{"formula": "ordered Sn0.5Ge0.2Si0.3", "sg": "Imm2", "xc": "MACE-MPA-0 (machine-learned potential)", "unit cell volume (20 atoms) [Å³]": 557.8}
{"formula": "TlAsO2", "sg": "Cc", "xc": "vdW-DF-cx", "unit cell volume [Å³]": 295.0, "number of formula units Z": 4, "volume per atom [Å³]": 18.44}
{"formula": "ScNi4In", "sg": "F-43m", "xc": "SevenNet-0 (machine-learned potential)", "unit cell volume [Å³]": 328.1, "number of formula units Z": 4, "volume per atom [Å³]": 13.67}
{"formula": "YCo", "sg": "P63/mmc", "xc": "r2SCAN meta-GGA", "unit cell volume [Å³]": 83.64, "number of formula units Z": 2}